Simulation summary

SrAgScTe3 (strontium silver scandium telluride) (Cmcm) / r2SCAN+rVV10 / electron DOS mass m_de: 0.92 mₑ / 300 K effective density of conduction-band states N_C: 2.2e+19 cm⁻³ / energy distance from the lowest conduction band to the next: 0.02 eV / hole effective mass m_h*: 0.39 mₑ / hole density-of-states effective mass: 0.48 mₑ / N_v at room temperature: 8.3e+18 cm⁻³
Na4P3 (sodium phosphide) (Cmcm) / r²SCAN (remark: metallic, and in good metals electrons carry most of the heat) / bulk-to-shear modulus ratio: 1.51 / longitudinal speed of sound: 5.32 km/s / shear sound velocity: 3.16 km/s / Debye velocity: 3.50 km/s / θ_D: 373 K / minimum lattice thermal conductivity: 0.83 W/mK
inverse Heusler Mn2FeAl (F-43m) / GGA-PBEsol (remark: doubtful; without LO-TO splitting) / top zone-centre optical mode: 383 cm^-1
LaIr2B2C (I4/mmm) / r2SCAN+SOC / mean atomic volume: 13.1 A^3/atom
ZnBeTe2 (Cm) / r²SCAN / refractive index for light polarized at θ = 81° from z and φ = 0° from x: 2.706 / refractive index for polarisation parallel to the b-axis: 2.709 / refractive index for light polarized at θ = 9° from z and φ = 180° from x: 2.731
Na6PtGe2 (sodium platinum germanide) (R-3m) / r²SCAN / germanium electric field gradient (V_zz): -15.3 ×10²¹ V/m² / germanium electric field gradient (EFG) asymmetry parameter: 0.00 / Ge NQCC (absolute value): 72.7 MHz / highest nuclear quadrupole resonance frequency of germanium: 12.1 MHz
Tl3LaSb2Te6 (C2/m) / r2SCAN+rVV10 / formation enthalpy: -0.59 eV atom⁻¹
GeBi2Te4 (R-3m), ordered R-3m structure with 20% unlike-atom pairs / GFN1-xTB (tight binding) / energy measured from that of the R-3m ordering with an unlike-pair fraction of 40%: -13.14 meV/atom
SrErCuS3 (strontium erbium copper sulfide) (Cmcm) / r2SCAN + SOC / intrinsic Seebeck coefficient along the a axis at 900 K: -455 μV/K / Seebeck tensor component S_bb at 900 K without doping: -584 μV/K / c-axis Seebeck coefficient α_c (undoped, T = 900 K): -205 μV/K
Mn2TaAl (Fm-3m), (110) surface, ending in Mn2TaAl over Mn2TaAl / r²SCAN / E_surf: 2.00 J/m2
FeCoPt2 (I4/mmm) / r²SCAN / mean Bader effective charge Q_B of Fe: 0.87 e / mean Bader effective charge Q_B of Co: 0.51 e / mean Bader effective charge Q_B of Pt: -0.69 e
Y3RuPt2In2Sn (Amm2) / r²SCAN / stiffness coefficient c44: 44.6 GPa / stiffness coefficient c55: 52.8 GPa / stiffness coefficient c66: 52.6 GPa